Simulation summary

Formula; Space group; Case; Method; Remark; Result
ordered Cd₀.₂₅Mg₀.₇₅Se; Pmm2; -; HSE06; -; "density 3.862 g/cm3; mean nearest-neighbour distance 2.584 Å; lattice parameter along the a axis 4.244 Å; b-axis lattice constant 8.480 Å; lattice parameter c 5.988 Å; average distance from the Se site to its 4 nearest neighbors 2.597 Å"
lanthanum silver nitride La₆Ag₂N; P2₁/c; -; r2SCAN; -; number of electrons outside the atoms per formula unit 0.20
half-Heusler ScNiSb; -; Te-on-Sb substitution; HSE06; further charges may be stable; "(0/+1) charge transition level above the VBM 0.37 eV; (0/+1) charge transition level below the CBM 0.03 eV"
Lu₂NO; R3̄m; -; PBEsol; -; N(E) within ~0.4 eV of EF 0.218 states/eV per atom
EuGe2-type calcium disilicide; -; -; rev-vdW-DF2; -; net magnetic moment μ 0.00 μB per atom
Ti-In compound Ti₃In; Pm3̄n; -; r2SCAN; -; cell volume per atom 18.1 Å3/atom
manganese carbide Mn₅C₂; C2/c; -; r2SCAN; -; "relative change in magnetic moment per unit volumetric strain, (dM/M)/(dV/V) 1.11; bulk modulus under hydrostatic loading 137 GPa"
V-W compound V₉W; P2₁/m; (010) facet, film 6.3 angstroms in thickness; SOGGA; doubtful: it includes the strain energy of another functional's geometry; surface formation energy 2.97 J m⁻²